Simulation summary

crystal, symmetry, case, functional, remark, result
Cu2AlBSe4, I-4, -, r2SCAN+SOC, -, Seebeck coefficient at zero doping and 900 K with 1/τ(E) ∝ DOS(E) -952 μV/K
Fm-3m Na2S(111) on Pm-3m BaSnO3(110), -, -, r2SCAN+rVV10, -, work of separation per unit area 0.489 J m⁻²; shortest interatomic distance across the interface 2.20 Å; interfacial dipole -0.740 eV
AlSiS3, P-31m, -, r2SCAN+D4, -, formation energy per atom -0.98 eV atom⁻¹
In4SbSe3, I4/mmm, -, r2SCAN+D3(BJ), -, density of states within about 0.2 eV of the Fermi energy 0.345 states/eV per atom
MgLaPd2Ga, I-4m2, "Zr_La, substituted fraction x = 1/5", r²SCAN, -, density of states within about 0.4 eV of the Fermi energy 0.540 states/eV per atom
Li4Sn, R-3m, (10-11) surface, r²SCAN, -, workfunction 2.82 eV
HfS0.333Se2.667, P2_1/m, statistically disordered mixed crystal, HSE, -, "gap from the valence-band maximum to the conduction-band edge at zone-boundary k = (0.5, 0, −0.5) 1.11 eV; gap from the valence-band maximum to the conduction-band edge at zone-boundary k = (0, 0, 0.5) 1.39 eV"
BiCrO4, Cmmm, -, r2SCAN+U, -, average spin moment m_s per Cr site including the moments it induces 3 Bohr magnetons
CsRbTl2Hg2S4, P2, -, r²SCAN, -, maximum zone-centre vibrational frequency of the computational cell 354.1 1/cm
SrCa2LaNi, P4/mmm, -, GGA-PBEsol, without LO-TO splitting, top zone-centre optical mode 196 1/cm
La4AgC, C2/c, -, r²SCAN, -, "plasma frequency 1.94 eV; root mean square (RMS) electron velocity on the Fermi surface 2.02 ×10⁵ m/s; resistivity–mean free path product (ρλ) 28.4 ×10⁻¹⁶ Ω m²; ω_p,min 1.78 eV; Drude plasma energy (maximum over directions) 2.11 eV; ρλ along the most favorable axis 24.1 ×10⁻¹⁶ Ω m²"
Ho4Sb3, I-43d, -, r2SCAN+rVV10, -, mean Ho Bader volume 18.6 Å^3; mean Sb Bader volume 37.5 Å^3